Within r2SCAN+rVV10, Sr3GeSe4 (space group Pmn21) is found to have a calculated electronic band gap of 2.15 eV. Within r2SCAN meta-GGA, Mg2Pb2SnS5 (space group R3m) (at 2 GPa) is found to have a wavenumber of the lowest-lying optical phonon at the Brillouin zone centre (negative if imaginary) of 37.58 1/cm. Within r2SCAN meta-GGA, SnNi2Tb2 (space group P4/mbm) is found to have an optical absorption per unit volume of a small spherical particle in water between 400 and 700 nm of 16 μm²/μm³ and an optical absorption per unit volume of a small spherical particle in water between 700 and 1350 nm of 5.2 μm²/μm³. Within r2SCAN+rVV10, Sr2ZnBiP (space group P21/m) is found to have a root mean square displacement (RMSD) of Bi along the crystallographic a axis at 298 K of 0.117 Å, an rms displacement u_rms of Bi along [010] at T = 298 K of 0.096 Å, an rms displacement of Bi along c at 298 K of 0.123 Å, a root mean square displacement (RMSD) of P along the crystallographic a axis at 298 K of 0.108 Å, an rms displacement u_rms of P along [010] at T = 298 K of 0.100 Å and an rms displacement of P along c at 298 K of 0.114 Å. Zr12PdZn3 (space group P4/mmm) was studied in r2SCAN meta-GGA, where its ε′(633 nm) equals -10 and its imaginary part of the relative permittivity at 633 nm equals 24. Within r2SCAN meta-GGA, U3Fe2C5 (space group I4/mmm) is found to have an absolute value of the spin moment μS at the Fe site (SOC included) of 2.56 μ_B and a total spin magnetization with SOC of 1.85 μB per formula unit. Within r2SCAN meta-GGA, Be2C3 (space group Pnnm) is found to have a harmonic mean of the directional hole effective masses of 0.892 m0. Within r2SCAN meta-GGA, PtSrGeO6 (space group P-31c) is found to have a bulk modulus K of 110 GPa. YCu3P2 (space group P-3m1) was studied in PET-OMAD-S (machine-learned potential), where its wavenumber of the lowest-lying optical phonon at the Brillouin zone centre (negative if imaginary) equals 98.44 1/cm. Within HSE06 hybrid DFT, a hydrogen-on-oxygen substitution (H_O) in cubic scandium(III) oxide (space group Ia-3) is found to have a ZPL (h⁺ capture at q = 0) of 5.11 eV, a reorganization energy for hole capture by the q = 0 defect of 0.94 eV, an average vibrational quantum for hole capture by a center of charge 0 of 70 meV, a lower-bound estimate of the Huang–Rhys parameter S for hole trapping in charge state 0 of 13.4, a classical barrier ΔEb for non-radiative hole capture in the 0 charge state of 4.61 eV and a free-to-bound emission peak (radiative hole capture, initial q = 0) of 4.17 eV. Cu2ZnSiTe4(110) on tetragonal BaTiO3(100) was studied in r2SCAN+rVV10 with HSE06 band edges, where its band offset VBM(Cu2ZnSiTe4) − VBM(BaTiO3) equals 2.80 eV and its band offset CBM(Cu2ZnSiTe4) − CBM(BaTiO3) equals 0.39 eV. Within r2SCAN meta-GGA, Cu4Hf3Si4 (space group Immm) is found to have an optical absorption per unit volume of a small spherical particle in water between 400 and 700 nm of 10 μm²/μm³ and an optical absorption per unit volume of a small spherical particle in water between 700 and 1350 nm of 5.6 μm²/μm³. Within r2SCAN+SOC, GaFe5 (space group Cmmm) is found to have a spin-only saturation magnetization μ₀M_s of 2.10 T. Within r2SCAN+rVV10, MgY6Te8 (space group Fm-3m) is found to have an optical absorption per unit volume of a small spherical particle in water between 400 and 700 nm of 5.5 μm²/μm³ and an optical absorption per unit volume of a small spherical particle in water between 700 and 1350 nm of 24 μm²/μm³. V6MnNi (space group Pm-3) was studied in r2SCAN meta-GGA, where its μ_0M_s equals 0.009 T and its spin polarization at the Fermi level equals 31 %. Within r2SCAN meta-GGA, Rh6NiV (space group I4/mmm) is found to have a (ρλ)_max (worst transport axis) of 12.9 ×10⁻¹⁶ Ω m².